Calculated properties

When Al$_2$Ga$_2$As$_3$Sb [R3m] is calculated with r2SCAN meta-GGA, the unit cell volume (hexagonal axes) is 583.4 Å³ and the number of formula units Z is 3.
When Bi$_3$Y$_3$La$_3$TeSe$_2$ [Cm] is calculated with r2SCAN meta-GGA, the unit cell volume (24 atoms) is 744.4 Å³ and the volume per atom is 31.02 Å³.
We ran r2SCAN meta-GGA on SnPt$_9$Mn$_2$ [P4/mmm] and found that its volume of the unit cell is 185.0 Å³ and its number of atoms in the cell is 12.
When BiYK$_2$Se$_2$S$_2$ [P2/m] is calculated with HSE06 hybrid DFT, the unit cell volume (Z = 1) is 226.2 Å³.
We ran DFT (PBEsol) on Bi$_2$RhCa [P4/nmm] and found that its cell volume (8 atoms) is 196.9 Å³ and its volume per atom is 24.61 Å³.
We ran SevenNet-l3i5 (machine-learned potential) on rhombohedral AgMnF₆ [R3̄, no. 148] and found that its unit cell volume (hexagonal axes) is 339.9 Å³, its number of formula units Z is 3 and its volume per atom is 14.16 Å³.
When GaRh$_2$YBC [Fmm2] is calculated with HSE06 hybrid DFT, the conventional cell volume (Z = 4) is 346.3 Å³.
We ran HISS on Al$_3$Ni$_2$Ru [P-3m1] and found that its conventional cell volume (6 atoms) is 72.60 Å³.